Computed values

Formula; Space group; Case; Functional; Remark; Result
amorphous silicon boron zirconium oxynitride (B/(Si+B+Zr) = 0.16, Zr/(Si+B+Zr) = 0.09, N/(N+O) = 0.25); -; -; r2SCAN meta-GGA; a learned potential made the glass; static dielectric constant 5.547
ScGeO3; P-31m; -; r2SCAN meta-GGA; -; bulk modulus 121 GPa
B33 ZrPt; -; -; r2SCAN meta-GGA; -; "plasma frequency 3.93 eV; rms Fermi velocity 5.43 ×10⁵ m/s; resistivity times mean free path 18.0 ×10⁻¹⁶ Ω m²; lowest plasma frequency 3.38 eV; highest plasma frequency 4.70 eV; resistivity times mean free path along best axis 12.9 ×10⁻¹⁶ Ω m²"
zinc blende GaP; F4̄3m, no. 216; Si_Ga-Hᵢ associate; HSE06 hybrid DFT; -; "transition level above valence band (+2/0) 0.58 eV; transition level below conduction band (+2/0) 1.66 eV"
Sr₃BiN; Pm3̄m, no. 221; La_Sr defect, at the allowed chemical potentials that minimize its formation energy; r²SCAN+rVV10 with HSE06 band edges; -; "formation energy with Fermi level at valence band top (charge +1) -0.82 eV; formation energy with Fermi level at valence band top (charge 0) 0.10 eV"
claudetite I (As₂O₃); -; for T = 300 K; r²SCAN+rVV10; -; "median speed (heat carriers along the best direction) 1.7 km/s; median lifetime (heat carriers along the best direction) 6.3 ps"
Ca₂Ni₄ZnGe₃; P4̄m2, no. 115; -; r2SCAN meta-GGA; -; "elastic constant (C11) 163 GPa; elastic constant (C12) 52.4 GPa; elastic constant (C13) 97.1 GPa; elastic constant (C33) 136 GPa; elastic constant (C44) 45.4 GPa; elastic constant (C66) 24.5 GPa"
MgCdZn₂O₄; I4̄2m, no. 121; -; DFT (PBEsol); -; lowest optical phonon at the zone centre (negative if imaginary) 105.5 cm⁻¹